Simulation summary

At the PBEsol+DMFT level, MgRh2In (space group P4/mmm) shows a linear specific heat coefficient γ of 3.808 mJ/(mol K²).

At the PBEsol+DMFT level, NiCu4Al2 (space group R-3m) shows a linear specific heat coefficient γ of 5.761 mJ/(mol K²).

At the PBEsol+DMFT level, VIr2Zn (space group P4/mmm) shows a linear specific heat coefficient γ of 9.520 mJ/(mol K²).

According to PBEsol+DMFT, SrCa3Pd2Ni2As8 (space group Cm) has a linear specific heat coefficient γ of 14.32 mJ/(mol K²).

According to PBEsol+DMFT, Fe9Al2Pt (space group P-3m1) (using the Fe9Al2In cell parameters) has a linear specific heat coefficient γ of 278.4 mJ/(mol K²).

At the PBEsol+DMFT level, L12 HfRh3 shows a linear specific heat coefficient γ of 8.540 mJ/(mol K²). Experimentally, it has a Sommerfeld coefficient of 10.16 mJ/(mol K²) (annealed 3 h at 1700 C, low-temperature specific heat).

According to PBEsol+DMFT, the (10-10) surface of Ti3IrCo2 (space group P-3m1) (7.3 Å film) has a linear specific heat coefficient γ of 14.154 mJ/(mol K²).

According to PBEsol+DMFT, V3Pt5 (space group P2/m) (using the Mn3Pt5 cell parameters) has a linear specific heat coefficient γ of 35.000 mJ/(mol K²).